{"compound": "monoclinic chromium trichloride", "system": "temperature: 300 K", "method": "r2SCAN+U+rVV10", "median free path (heat carriers) [nm]": 32, "median speed (heat carriers) [km/s]": 2.7, "median lifetime (heat carriers) [ps]": 10}
{"compound": "MoO3", "space_group": "Pna21", "system": "at 600 K", "method": "r2SCAN", "median free path (heat carriers) [nm]": 2.1, "median speed (heat carriers) [km/s]": 2.9, "median lifetime (heat carriers) [ps]": 0.71}
{"compound": "monoclinic SrGeV2O8", "space_group": "C2/c", "system": "temperature: 300 K", "method": "r2SCAN", "median free path (heat carriers) [nm]": 26, "median speed (heat carriers) [km/s]": 2.8, "median lifetime (heat carriers) [ps]": 7.7}
{"compound": "AlB2-type TaB2", "space_group": "P6/mmm", "system": "at 600 K", "method": "r2SCAN", "median free path (heat carriers) [nm]": 24, "median speed (heat carriers) [km/s]": 2.7, "median lifetime (heat carriers) [ps]": 11}